Simulation summary

compound	space group	functional	DOS at EF [per eV per atom]
YPt7Sb2P2	I4/mmm	DFT-r2SCAN	0.31
K2PaTeO6	P4mm	DFT-r2SCAN	0.14
LiLuCuAl	F-43m	DFT-r2SCAN	0.11
Ca3MgNi intermetallic	C2/m	DFT-r2SCAN	0.83
lithium tantalum vanadium sulfide Li2TaVS4	P-6m2	DFT-r2SCAN	0.087
ZrPd6Au5 intermetallic	Cmmm	DFT-r2SCAN	0.34
Ba2Pt2Au intermetallic	C2/c	DFT-r2SCAN	0.29
scandium hafnium zirconium nitride ScHf3Zr2N6	C2/m	DFT-r2SCAN	0.28
LaNi2Si	P63/mmc	DFT-r2SCAN	0.58
ScCu4Sn intermetallic	F-43m	DFT-r2SCAN	0.64
Sr3Cu4Sn4	I-43m	DFT-r2SCAN	0.44
Sr2AgZn3 intermetallic	Imm2	DFT-r2SCAN	0.71
barium gold phosphide BaAu3P	Cmcm	DFT-r2SCAN	0.41
PdPt4Zn2 intermetallic	R-3m	DFT-r2SCAN	0.58
Fe5RuIr6	Immm	DFT-r2SCAN	0.65
SrCa2Ga3	Cmmm	DFT-r2SCAN	0.47
lutetium cadmium nitride Lu3CdN	Pm-3m	DFT-r2SCAN	0.14
La2ScHfPt2 intermetallic	Ibam	DFT-r2SCAN	0.95
Sc6MnZn5 intermetallic	Immm	DFT-r2SCAN	0.84
Y4Rh3Bi8	P-4m2	r²SCAN+rVV10	0.61
palladium indium selenide Pd8In2Se	Immm	DFT-r2SCAN	0.42
CaRuPd2Ga4 intermetallic	R-3m	DFT-r2SCAN	0.31
Sr2AgIn7 intermetallic	P-4m2	DFT-r2SCAN	0.25
Ti4PN2S	P-6m2	DFT-r2SCAN	0.40